compound & space group & case & theory & remark & result \\
\hline
ordered Hf0.5Zr0.5O2 & Pc, No. 7 & nearest-neighbor H_{i}–Ti_{Hf} pair, long-range-ordered alloy & r2SCAN meta-GGA & - & binding energy (positive if they attract) (Ti_Hf(+1) + H_i(+1) → Ti_Hf–H_i(+2)) 0.10 eV; binding energy (positive if they attract) (Ti_Hf(0) + H_i(+1) → Ti_Hf–H_i(+1)) 0.15 eV; binding energy (positive if they attract) (Ti_Hf(-1) + H_i(+1) → Ti_Hf–H_i(0)) 0.49 eV; binding energy (positive if they attract) (Ti_Hf(-1) + H_i(-1) → Ti_Hf–H_i(-2)) 0.02 eV; binding energy (positive if they attract) (Ti_Hf(-2) + H_i(-1) → Ti_Hf–H_i(-3)) -0.04 eV \\
m-hafnium dioxide & - & nearest-neighbor N_{i}–S_{O} pair & HSE06 hybrid DFT & S_O–N_i(+1) can rearrange into a lower defect; S_O–N_i can rearrange into a lower defect; N_i can rearrange into a lower defect; a level of S_O–N_i may be missing & binding energy (positive if they attract) (S_O(0) + N_i(+1) → S_O–N_i(+1)) 1.17 eV \\
alpha-gallium(III) nitride & - & nearest-neighbor P_{N}–Mg_{Ga} pair & HSE06 hybrid DFT & Mg_Ga–P_N(+5) may not be converged; Mg_Ga–P_N can rearrange into a lower defect & binding energy (positive if they attract) (Mg_Ga(0) + P_N(+1) + 4 h⁺ → Mg_Ga–P_N(+5)) 3.76 eV \\
alpha-quartz silicon dioxide & P3221, No. 154 & nearest-neighbor Li_{i}–Ga_{Si} pair & HSE06 hybrid DFT & Ga_Si–Li_i can rearrange into a lower defect & binding energy (positive if they attract) (Fermi level at the valence band's top) 0.22 eV; binding energy (positive if they attract) (Fermi level at mid-gap) 1.39 eV; binding energy (positive if they attract) (between neutral defects) 7.44 eV \\
monoclinic zirconium oxide & P21/c, No. 14 & nearest-neighbor H_{i}–La_{Zr} pair & PBE0 & - & binding energy (positive if they attract) (La_Zr(0) + H_i(+1) → La_Zr–H_i(+1)) 0.17 eV; binding energy (positive if they attract) (La_Zr(-1) + H_i(+1) → La_Zr–H_i(0)) 0.39 eV; binding energy (positive if they attract) (La_Zr(-1) + H_i(-1) → La_Zr–H_i(-2)) 0.13 eV \\
cubic indium(III) phosphide & F-43m, No. 216 & nearest-neighbor Va_{In}–Sn_{In} pair & HSE06 hybrid DFT & Sn_In–v_In(+1) can rearrange into a lower defect; Sn_In–v_In can rearrange into a lower defect; v_In(0) can rearrange into a lower defect; the host may rearrange around v_In(0); v_In can rearrange into a lower defect & binding energy (positive if they attract) (Fermi level at the valence band's top) 0.01 eV \\